Simulation summary

[r²SCAN] Sc₃ON (Fddd), spin-orbit: if heavy: r2SCAN resistivity of a square wire of width 8 nm at room temperature, including any spin-orbit correction = 47.0 micro-ohm cm
[r²SCAN] CaRuSi₂ (P2₁/m): r2SCAN resistivity of a square wire of width 8 nm at room temperature, including any spin-orbit correction = 37.0 micro-ohm cm, electron Drude lifetime τD at room temperature from r2SCAN, with spin–orbit correction if any = 12.2 fs, electrical resistivity due to phonon scattering at 77 K in the Ziman approximation, using r2SCAN with any correction for spin-orbit interaction = 3.52 micro-ohm cm, plasma frequency ωp (r²SCAN, with any spin-orbit correction) = 3.86 eV, phonon-limited TCR at room temperature (r2SCAN, including any SOC correction) = 0.385 % per K, ratio of the largest to the smallest principal resistivity = 2.03
[r²SCAN] Sc₃AlB₄ (Pmmm): r2SCAN resistivity of a square wire of width 8 nm at room temperature, including any spin-orbit correction = 20.3 micro-ohm cm, electron Drude lifetime τD at room temperature from r2SCAN, with spin–orbit correction if any = 19.8 fs, electrical resistivity due to phonon scattering at 77 K in the Ziman approximation, using r2SCAN with any correction for spin-orbit interaction = 0.70 micro-ohm cm, plasma frequency ωp (r²SCAN, with any spin-orbit correction) = 3.94 eV, phonon-limited TCR at room temperature (r2SCAN, including any SOC correction) = 0.502 % per K, ratio of worst-direction to best-direction resistivity in r2SCAN, after any SOC correction = 2.01